Calculated properties

Ta4Si3N8 (No. 194) by r²SCAN => cell volume (30 atoms) 285.6 Å³
CuV6O15 (Fmm2) by r²SCAN => cell volume (Z = 16) 4580 Å³, volume per atom 13.01 Å³
Mg2NiV2O8 (No. 64) by PBE+U => cell volume 590.7 Å³, number of formula units Z 4
WZnGa2 (No. 119) by SevenNet-0 (machine-learned potential) => cell volume 117.6 Å³, number of atoms in the cell 8
MgBeCd2Te4 (No. 156) by r²SCAN0 => cell volume 250.0 Å³, number of formula units Z 1
Ta2Ru2CN3 (No. 25) by MACE-MPA-0 (machine-learned potential) => cell volume (8 atoms) 82.29 Å³
CsK2I2Br (No. 65) by HSE06 => cell volume (24 atoms) 1168 Å³
In2GaAlP4 (No. 156) by GAM => cell volume 187.2 Å³, number of formula units Z 1, volume per atom 23.40 Å³
Zr2RhAu3 (P4mm) by r²SCAN => cell volume 108.8 Å³, number of atoms in the cell 6
diamond-cubic Ge (Fd-3m) by vdW-DF3-opt2 => cell volume 187.0 Å³, number of atoms in the cell 8
CdSnO2 (No. 99) by LDA => cell volume (4 atoms) 64.90 Å³
C48H20Cl4 (No. 2) by PET-MAD-S 1.6+D3(BJ) (machine-learned potential) => cell volume 765.1 Å³, number of formula units Z 1
TcMn2Os (P4/mmm) by r²SCAN => cell volume 54.32 Å³, number of formula units Z 1, volume per atom 13.58 Å³
Mn2VS4 (No. 11) by r²SCAN+rVV10 => cell volume 242.1 Å³, number of formula units Z 2
In3SeBr3 (No. 26) by r²SCAN+rVV10 => cell volume 437.9 Å³, number of atoms in the cell 14
ordered Cs0.5Na0.5HI2 (No. 97) by HSE06 => cell volume (16 atoms) 614.6 Å³
CaCdCo4O8 (No. 216) by MACE-MPA-0 (machine-learned potential) => cell volume (56 atoms) 625.4 Å³
Ru4GeSn3 (No. 146) by SevenNet-l3i5 (machine-learned potential) => cell volume (hexagonal axes) 411.6 Å³, number of formula units Z 3, volume per atom 17.15 Å³
TiSi4C5 (No. 82) by r²SCAN => cell volume 217.5 Å³, number of atoms in the cell 20, volume per atom 10.88 Å³
InAuSb2 (P-4m2) by PET-MAD-S 1.6 (machine-learned potential) (remark: doubtful: it relaxed to a cell whose proportions differ from the given one's by over 8%) => cell volume 127.1 Å³, number of atoms in the cell 4
HfTi3MoC5 (No. 160) by r²SCAN => cell volume (hexagonal axes) 319.3 Å³, number of atoms in the cell 30
AgInAl2Te4 (No. 82) by AM05 => cell volume (Z = 2) 491.6 Å³
InI (No. 225) by HSE06 => cell volume (Z = 4) 347.8 Å³
FeSbO4 (No. 109) by PET-OMat-S (machine-learned potential) => cell volume 276.0 Å³, number of atoms in the cell 24